DFT results

* Al7BN8 (Cm): r²SCAN ε$_s$ 9.3
* Pm-3m ThTe(110) on Fm-3m Na2O(110): r²SCAN+rVV10 with HSE06 band edges (remark: this method failed a lab check: a barrier's change between two metals on one substrate) n-type barrier height -0.22 eV, p-type barrier height 3.82 eV
* Sc5Ir4Zn (P4/mmm): r²SCAN rigidity modulus 78.6 GPa, Young's modulus (Y) 200 GPa, lateral contraction ratio ν 0.27, theoretical density 10.4 g cm⁻³, K 148 GPa, A$_U$ 0.09
* Sr$_2$CuGe$_2$ (C2/m, No. 12): r²SCAN unscreened Drude plasma energy 2.47 eV, lowest of the three principal unscreened plasma energies 1.58 eV, lowest volume plasmon energy E$_p$ 12.22 eV, solar absorptance of an opaque sample 57 %, VLT (10 nm film) 33 %, spectral width of the hyperbolic regime 0.24 eV